Computed values

Task: estimate the r²SCAN result for Nd2AlO3N [I4mm].
Answer: formation energy -3.03 eV per atom